Simulation summary

Within DFT (r2SCAN), RbSrCl2Br (P4/mbm, no. 127) is found to have a conventional cell volume (Z = 2) of 354.5 Å³.

Fe5Pd (P-3m1, no. 164) was studied in DFT (r2SCAN), where its cell volume V (6 atoms) equals 76.13 Å³ and its volume per atom equals 12.69 Å³.

Within PET-MAD-S 1.6 (machine-learned potential), NbSiC2 (P3m1, no. 156) is found to have a volume of the unit cell (Z = 3) of 146.8 Å³.

Within DFT (LDA), Pt2ZnSi2 (C2/m, no. 12) is found to have a unit cell volume of 156.8 Å³ and a number of formula units Z of 2.

Cd4GeSe6 (Cc, no. 9) was studied in r2SCAN+rVV10, where its cell volume (Z = 4) equals 1164 Å³ and its volume per atom equals 26.45 Å³.

PbSrZr2O6 (Cmmm, no. 65) was studied in DFT (r2SCAN), where its cell volume (Z = 2) equals 281.9 Å³.

W3MoO12 (P4/mmm, no. 123) was studied in DFT-PBEsol, where its unit cell volume (16 atoms) equals 220.0 Å³.

Within r2SCAN+D4, Ti2Sb3S4 (P-1, no. 2) is found to have a volume of the unit cell (Z = 4) of 868.7 Å³ and a volume per atom of 24.13 Å³.

Within DFT (r2SCAN), FeCo2 (Cmmm, no. 65) is found to have a cell volume of 135.1 Å³ and a number of atoms in the cell of 12.

RuAu4 (R-3m, no. 166) was studied in SevenNet-0 (machine-learned potential), where its unit cell volume (hexagonal axes, Z = 3) equals 256.5 Å³.

TmTb2Co3Al8 (Immm, no. 71) was studied in DFT-PBE, where its volume of the unit cell equals 494.5 Å³, its number of atoms in the cell equals 28 and its volume per atom equals 17.66 Å³.

Within DFT (r2SCAN), In5SnBi2SbTe (P1) is found to have a cell volume V (10 atoms) of 370.9 Å³ and a volume per atom of 37.09 Å³.

Within DFT (r2SCAN), Pb3SiGe4 (Pmm2, no. 25) is found to have a cell volume of 230.9 Å³ and a number of atoms in the cell of 8.

Within DFT-PBEsol, Rb2Zn2OSeS (Cm, no. 8) is found to have a unit-cell volume of 314.7 Å³, a number of atoms in the cell of 14 and a volume per atom of 22.48 Å³.

Within r2SCAN-L, Mo2SiGe3 (Amm2, no. 38) is found to have a unit-cell volume of 178.0 Å³ and a number of formula units Z of 2.

Pb3Hg3Zn2Se8 (Cmm2, no. 35) was studied in DFT (LDA), where its cell volume V (Z = 2) equals 960.1 Å³.

Within PET-OMAD-S (machine-learned potential), rocksalt LaN (Fm-3m, no. 225) is found to have a cell volume V of 147.8 Å³ and a number of atoms in the cell of 8.

Within MACE-MPA-0 (machine-learned potential), Pd2In3 (P-3m1, no. 164) is found to have a cell volume of 103.2 Å³ and a number of formula units Z of 1.

NiAl4 (R-3m, no. 166) was studied in DFT (r2SCAN), where its volume of the conventional unit cell (hexagonal axes, Z = 3) equals 217.1 Å³.

B2SO6 (P43212, no. 96) was studied in PBE0, where its unit cell volume (36 atoms) equals 382.0 Å³.

Within DFT-PBEsol, CaCoSi2O6 (C2/c, no. 15) is found to have a unit cell volume (40 atoms) of 435.3 Å³ and a volume per atom of 10.88 Å³.

Ti2ReGa2 (P4/mbm, no. 127) was studied in vdW-DF3-opt1, where its cell volume (10 atoms) equals 148.8 Å³ and its volume per atom equals 14.88 Å³.

HgZn3Te3Se (Cm, no. 8) was studied in Stillinger-Weber (force field), where its unit cell volume equals 450.6 Å³ and its number of formula units Z equals 2.

Within BEEF-vdW, Hf2TiSiO8 (Cmm2, no. 35) is found to have a cell volume V of 264.4 Å³, a number of atoms in the cell of 24 and a volume per atom of 11.01 Å³.

Within r2SCAN+rVV10, ZrSnS4 (P-3m1, no. 164) is found to have a unit-cell volume of 137.5 Å³, a number of formula units Z of 1 and a volume per atom of 22.91 Å³.

Bi2NpO6 (Pnnm, no. 58) was studied in DFT (r2SCAN), where its cell volume equals 304.9 Å³, its number of formula units Z equals 2 and its volume per atom equals 16.94 Å³.

Within RPBE, Ca2HfMnBi4 (P-4m2, no. 115) is found to have a volume of the unit cell of 237.6 Å³ and a number of formula units Z of 1.

Within DFT (r2SCAN), V4CN (P-3m1, no. 164) is found to have a unit cell volume of 63.48 Å³ and a number of formula units Z of 1.

Ba6Y6RhPd24Zn8 (R3m) was studied in DFT (r2SCAN), where its unit cell volume (hexagonal axes) equals 2707 Å³ and its number of formula units Z equals 3.

Ba4ZnTiTa2O12 (P4/mmm) was studied in DFT (r2SCAN), where its volume of the unit cell (20 atoms) equals 268.8 Å³.

Within DFT-PBEsol, Tl2SnPbI6 (P4/m) is found to have a unit cell volume (Z = 1) of 431.3 Å³.

alpha-BiBr was studied in r2SCAN+D4, where its cell volume (32 atoms) equals 1133 Å³.